MoAl4 [No. 8] by DFT-r2SCAN → single-crystal elastic constant C11 262 GPa, single-crystal elastic constant C12 64.9 GPa, single-crystal elastic constant C13 45.4 GPa, single-crystal elastic constant C22 239 GPa, single-crystal elastic constant C23 57.7 GPa, single-crystal elastic constant C33 247 GPa
CoMnS3 [No. 2] by DFT-r2SCAN → single-crystal elastic constant C44 28.3 GPa, single-crystal elastic constant C55 27.8 GPa, single-crystal elastic constant C66 52.3 GPa, single-crystal elastic constant C14 -14.5 GPa, single-crystal elastic constant C15 -20.3 GPa, single-crystal elastic constant C16 -3.5 GPa
Ti3VC3 [No. 63] by DFT-r2SCAN → single-crystal elastic constant C44 141 GPa, single-crystal elastic constant C55 106 GPa, single-crystal elastic constant C66 165 GPa
Sr4LaTi5O15 [C2/m] by r²SCAN+U → single-crystal elastic constant C11 347 GPa, single-crystal elastic constant C12 113 GPa, single-crystal elastic constant C13 112 GPa, single-crystal elastic constant C22 337 GPa, single-crystal elastic constant C23 115 GPa, single-crystal elastic constant C33 341 GPa
Ca2Pt2InSn3 [Cm] by DFT-r2SCAN → single-crystal elastic constant C44 63.0 GPa, single-crystal elastic constant C55 34.9 GPa, single-crystal elastic constant C66 32.5 GPa, single-crystal elastic constant C15 2.2 GPa, single-crystal elastic constant C25 1.6 GPa, single-crystal elastic constant C35 0.4 GPa
Y12Cu6Bi [No. 204] by DFT-r2SCAN → single-crystal elastic constant C11 74.3 GPa, single-crystal elastic constant C12 44.7 GPa, single-crystal elastic constant C44 28.6 GPa
Sr3OS2 [No. 164] by DFT-r2SCAN → single-crystal elastic constant C11 97.9 GPa, single-crystal elastic constant C12 45.0 GPa, single-crystal elastic constant C13 38.1 GPa, single-crystal elastic constant C33 106 GPa, single-crystal elastic constant C44 45.8 GPa, single-crystal elastic constant C14 1.5 GPa
HfTiSi2O8 [I-4m2] by DFT-r2SCAN → single-crystal elastic constant C11 428 GPa, single-crystal elastic constant C12 80.0 GPa, single-crystal elastic constant C13 164 GPa, single-crystal elastic constant C33 476 GPa, single-crystal elastic constant C44 115 GPa, single-crystal elastic constant C66 62.6 GPa
Ba6Bi2SbP [P21/c] by r²SCAN+rVV10 → single-crystal elastic constant C46 -0.7 GPa
Sn5Se7 [C2/m] by r²SCAN+rVV10 → single-crystal elastic constant C44 16.5 GPa, single-crystal elastic constant C55 16.7 GPa, single-crystal elastic constant C66 26.3 GPa, single-crystal elastic constant C15 -2.9 GPa, single-crystal elastic constant C25 1.9 GPa, single-crystal elastic constant C35 -1.0 GPa
C8H12Br2O [P-1] by r²SCAN+rVV10 → single-crystal elastic constant C45 -0.7 GPa, single-crystal elastic constant C46 -1.2 GPa, single-crystal elastic constant C56 -1.1 GPa
SrGa2Si2O8 [No. 15] by DFT-r2SCAN → single-crystal elastic constant C11 144 GPa, single-crystal elastic constant C12 41.2 GPa, single-crystal elastic constant C13 66.6 GPa, single-crystal elastic constant C22 172 GPa, single-crystal elastic constant C23 50.1 GPa, single-crystal elastic constant C33 126 GPa
Ni2ScGeO6 [No. 1] by r²SCAN+U → single-crystal elastic constant C45 -7.8 GPa, single-crystal elastic constant C46 -19.6 GPa, single-crystal elastic constant C56 -2.0 GPa
Mn3P [Cmcm] by DFT-r2SCAN → single-crystal elastic constant C44 83.7 GPa, single-crystal elastic constant C55 113 GPa, single-crystal elastic constant C66 84.9 GPa
Sr3Ag2Au4 [No. 12] by DFT-r2SCAN → single-crystal elastic constant C11 70.8 GPa, single-crystal elastic constant C12 55.4 GPa, single-crystal elastic constant C13 34.6 GPa, single-crystal elastic constant C22 102 GPa, single-crystal elastic constant C23 48.8 GPa, single-crystal elastic constant C33 77.8 GPa
La2Ni16Cu [No. 160] by DFT-r2SCAN → single-crystal elastic constant C11 257 GPa, single-crystal elastic constant C12 110 GPa, single-crystal elastic constant C13 95.4 GPa, single-crystal elastic constant C33 281 GPa, single-crystal elastic constant C44 64.3 GPa, single-crystal elastic constant C14 -3.6 GPa
Mn2CoSb [No. 44] by DFT-r2SCAN → single-crystal elastic constant C44 54.1 GPa, single-crystal elastic constant C55 41.0 GPa, single-crystal elastic constant C66 73.0 GPa
ScPS4 [P-1] by r²SCAN+rVV10 → single-crystal elastic constant C11 91.5 GPa, single-crystal elastic constant C12 7.7 GPa, single-crystal elastic constant C13 12.5 GPa, single-crystal elastic constant C22 71.9 GPa, single-crystal elastic constant C23 7.1 GPa, single-crystal elastic constant C33 27.3 GPa
RhIr3Si4 [No. 6] by DFT-r2SCAN → single-crystal elastic constant C44 134 GPa, single-crystal elastic constant C55 121 GPa, single-crystal elastic constant C66 103 GPa, single-crystal elastic constant C15 0.7 GPa, single-crystal elastic constant C25 -0.3 GPa, single-crystal elastic constant C35 0.5 GPa
Ca2MnNb2O8 [No. 15] by r²SCAN+U → single-crystal elastic constant C44 54.3 GPa, single-crystal elastic constant C55 45.7 GPa, single-crystal elastic constant C66 32.8 GPa, single-crystal elastic constant C15 16.8 GPa, single-crystal elastic constant C25 -3.6 GPa, single-crystal elastic constant C35 15.8 GPa
LaPdZn [No. 189] by DFT-r2SCAN → single-crystal elastic constant C11 102 GPa, single-crystal elastic constant C12 56.7 GPa, single-crystal elastic constant C13 69.1 GPa, single-crystal elastic constant C33 118 GPa, single-crystal elastic constant C44 32.8 GPa
WMoRuRh [No. 47] by DFT-r2SCAN → single-crystal elastic constant C44 233 GPa, single-crystal elastic constant C55 190 GPa, single-crystal elastic constant C66 182 GPa
C4H7K3O12P2 [No. 2] by r²SCAN+rVV10 → single-crystal elastic constant C24 0.4 GPa, single-crystal elastic constant C25 -2.2 GPa, single-crystal elastic constant C26 -5.3 GPa, single-crystal elastic constant C34 2.3 GPa, single-crystal elastic constant C35 7.0 GPa, single-crystal elastic constant C36 -4.5 GPa
K2VO2(PO4) [No. 14] by DFT-r2SCAN → single-crystal elastic constant C44 16.1 GPa, single-crystal elastic constant C55 14.4 GPa, single-crystal elastic constant C66 14.3 GPa, single-crystal elastic constant C15 -2.9 GPa, single-crystal elastic constant C25 -0.2 GPa, single-crystal elastic constant C35 -4.2 GPa